First-principles data

Crystal  Symmetry  Theory  Result
wurtzite-stannite Li₂CdGeS₄  -  r²SCAN+rVV10  volume of the unit cell (Z = 2) 335.7 Å³
ScCdIn₂  P4/mmm  r²SCAN  volume of the unit cell 88.01 Å³; number of formula units Z 1
PbHg₂Zn₂O₅  C2/m  AM05  volume of the unit cell 261.9 Å³; number of atoms in the cell 20
ordered HgS₀.₂₅Te₀.₇₅  R3m  r²SCAN  volume of the unit cell (hexagonal axes) 793.1 Å³; number of atoms in the cell 24
Cd₂Al₂Te₅  C2  HSE06+D3  volume of the unit cell 560.0 Å³; number of atoms in the cell 18
Fe₁₄Ni₅Ge₁₀  Amm2  r²SCAN  volume of the unit cell 724.4 Å³; number of formula units Z 2
C15 TaV₂  -  PET-MAD-S 1.6 (machine-learned potential)  volume of the unit cell 357.9 Å³; number of atoms in the cell 24
BaNbN₂  P4/nmm  r²SCAN+rVV10  volume of the unit cell 135.5 Å³; number of atoms in the cell 8; volume per atom 16.94 Å³
TiTaNbRu₃  Pmm2  PET-OMAD-S (machine-learned potential)  volume of the unit cell 180.2 Å³; number of atoms in the cell 12
IrRh2Zn  Cmmm  HSE06  volume of the unit cell (Z = 2) 109.1 Å³
NaPb  Pm-3m  PET-MAD-S 1.6 (machine-learned potential)  volume of the unit cell 54.60 Å³; number of atoms in the cell 2
ScMn₂Co₅B₂  P4/mbm  PBE  volume of the unit cell (Z = 2) 217.0 Å³; volume per atom 10.85 Å³
Ti₃Ir₂CuGaAl₂  Amm2  PET-MAD-S 1.6 (machine-learned potential)  volume of the unit cell (Z = 2) 268.3 Å³
NaCl-type InTe  -  PBE+D3(BJ)  volume of the unit cell (Z = 4) 239.1 Å³
HfZr  P-6m2  PBEsol  volume of the unit cell 44.03 Å³; number of formula units Z 1
Janus SnSSe  P3m1  PBE+D3(BJ)  volume of the unit cell 71.77 Å³; number of atoms in the cell 3
KLi₂Bi  Pmmn  PBEsol  volume of the unit cell 225.9 Å³; number of atoms in the cell 8
ordered ZnSiP₀.₅Sb₀.₅As  C2  PBEsol+D3(BJ)  volume of the unit cell 346.8 Å³; number of atoms in the cell 16
TiAuAl  F-43m  HSE06  volume of the unit cell 221.9 Å³; number of atoms in the cell 12
Sn₂Te₃  R-3m  PBEsol  volume of the unit cell (hexagonal axes) 456.8 Å³; number of atoms in the cell 15
MgFeSiO4  Pnma  r²SCAN+U  volume of the unit cell (Z = 4) 299.9 Å³
WCrNi₁₄  P4/mmm  r²SCAN  volume of the unit cell (Z = 1) 174.7 Å³
La₂AlSi  Pmc2₁  rev-vdW-DF2  volume of the unit cell 215.4 Å³; number of atoms in the cell 8
L12 LuPd₃  -  PBE  volume of the unit cell (4 atoms) 68.48 Å³; volume per atom 17.12 Å³
tetragonal perovskite KNbO₃  -  PBEsol  volume of the unit cell 64.08 Å³; number of formula units Z 1
AlB2-type HfB₂  -  PBEsol  volume of the unit cell (3 atoms) 29.19 Å³
zinc-blende Si₀.₅Ge₀.₅  -  PBE  volume of the unit cell (8 atoms) 176.3 Å³
ZrTi₂C₃  P-3m1  PBEsol  volume of the unit cell 65.09 Å³; number of atoms in the cell 6
Ni₁₁Ru₁₁Al₂₀Te₂  P-4m2  r²SCAN  volume of the unit cell 568.9 Å³; number of atoms in the cell 44
Sr₈As₅S  I-4  r²SCAN+rVV10  volume of the unit cell (28 atoms) 820.1 Å³
LiPd₂H  Fd-3m  MACE-MPA-0 (machine-learned potential)  volume of the unit cell 499.5 Å³; number of atoms in the cell 32; volume per atom 15.61 Å³
PtS  P42/mmc  optB88-vdW  volume of the unit cell (4 atoms) 76.44 Å³; volume per atom 19.11 Å³